{"formula": "CuSe3Br", "sg": "Pmna", "xc": "a search for surface states (r2SCAN+rVV10)", "remark": "may differ on a face or cut of like energy", "calculated in-gap extent of unoccupied surface states below the bulk CBM [eV]": 0.01, "calculated in-gap extent of occupied surface states above the bulk VBM [eV]": 0.00, "calculated energy range of the band gap covered by surface states [eV]": 0.01}
{"formula": "tetragonal Ruddlesden-Popper Sr3Hf2O7", "sg": "I4/mmm", "xc": "a search for surface states (r2SCAN)", "calculated in-gap extent of unoccupied surface states below the bulk CBM [eV]": 0.43, "calculated in-gap extent of occupied surface states above the bulk VBM [eV]": 0.00, "calculated energy range of the band gap covered by surface states [eV]": 0.43}